| Formula | Symmetry | Method | Calculated optical absorption onset relative to Eg [eV] | Photon energy hν at the 10 per micron onset of direct absorption [eV] | 589 nm absorption coefficient due to k-conserving transitions [per μm] | Ideal solar cell efficiency η (thickness L = 0.5 μm, direct absorption) [%] |
|---|---|---|---|---|---|---|
| PuLaRbBr6 | P-31c, no. 163 | r2SCAN+rVV10 shifted to the HSE06 gap | 0.01 | 1.65 | 15 | 28.2 |
| ZrS2 | I4/m, no. 87 | r2SCAN+rVV10 shifted to the HSE06 gap | 0.12 | 2.52 | 1.2 | 19.2 |